Calculated properties

Task: estimate the HSE06 result for Hf2TlC MAX phase.
Answer: computed bandgap energy 0.00 eV

Task: estimate the PBEsol result for LaCoZn6 [P4/mmm] (remark: not the ground state).
Answer: formation energy per atom -0.10 eV per atom